formula, space group, theory, result
IrNiZn6, #25, HSE06 hybrid DFT, volume of the unit cell 108.4 Å³; number of atoms in the cell 8
Cu2PtSc, #59, r2SCAN meta-GGA, volume of the unit cell (Z = 2) 116.6 Å³; volume per atom 14.57 Å³
NbAg, P4/nmm, PET-OMat-S (machine-learned potential), volume of the unit cell 71.99 Å³; number of atoms in the cell 4; volume per atom 18.00 Å³
Ra2OI2, Cm, r2SCAN+rVV10, cell volume 1134 Å³; number of formula units Z 6
MnP4Si2, #8, DFT (PBEsol), unit cell volume (14 atoms) 214.2 Å³; volume per atom 15.30 Å³
Li4Fe3CoO8, R-3m, DFT (PBEsol), cell volume (hexagonal axes) 414.8 Å³; number of atoms in the cell 48
CN2Ti3, #71, PET-OMat-S (machine-learned potential), unit cell volume (12 atoms) 117.7 Å³
MnZn3Fe8O16, P-4m2, PBE+U, unit-cell volume 313.9 Å³; number of formula units Z 1